First-principles data

Ca₆AuIn₂ intermetallic [P4₂/mnm] / r2SCAN / bare plasma frequency ω_pl: 1.72 eV / RMS Fermi velocity: 3.38 ×10⁵ m/s / ρ_0λ product: 59.4 ×10⁻¹⁶ Ω m² / minimum plasma frequency: 1.26 eV / largest intraband plasma frequency: 1.91 eV / ρλ product along the best axis: 50.9 ×10⁻¹⁶ Ω m²
HfNb₅Mo₆ intermetallic [P3̄m1] / r2SCAN / ΔH_f: -0.10 eV/atom
α-stannous selenide [Pnma], ε_[001] = +0.75%, uniaxial / rev-vdW-DF2 / m_e*: 0.16 mₑ
Ag8Zr [I4/mmm] / r2SCAN / bulk modulus: 104 GPa
lanthanum cadmium neptunium oxide LaCdNpO₆ [P3̄1c] / r2SCAN / ΔH_f: -2.66 eV/atom
Nb2C [Pnma] / BEEF-vdW / ΔH_f: -0.50 eV/atom [observed: Nb2C (α, orthorhombic): formation enthalpy -191.5 kJ/mol]
TiRhSn intermetallic [Cm] / r2SCAN / dimensionless Fröhlich hole–phonon coupling constant: 0.305 / binding energy E_pol of a hole polaron: 9.1 meV / hole polaron effective mass: 1.4 mₑ / mean polar LO phonon energy: 30 meV
YAu₃Al intermetallic [P2₁/m] / r2SCAN (remark: metallic, and in good metals electrons carry most of the heat) / bulk/shear modulus ratio: 4.10 / longitudinal speed of sound: 3.56 km/s / S-wave velocity V_S: 1.53 km/s / v_m: 1.73 km/s / characteristic Debye temperature Θ: 191 K / minimum lattice thermal conductivity: 0.51 W/m-K
Hg₅Se₄Te [R3m], ε_[0001] = +1.2%, uniaxial / r2SCAN / lowest q = 0 optical phonon frequency ν_opt (minus sign if imaginary): 15.48 cm-1
SrCaNp2O8 [P2/c] / r2SCAN / energy above hull (E_hull): 42 meV/atom / cohesive energy E_c: 6.17 eV/atom / mass per unit volume: 7.55 g cm⁻³ / ΔH_f (incl. SOC): -3.258 eV/atom
gallium aluminum nitride GaAlN₂ [P3m1] / r2SCAN / ΔH_f: -1.13 eV/atom
Ag₂In₄BiSbTe₄ [C222] / PBE0 / calculated smallest direct gap: 0.769 eV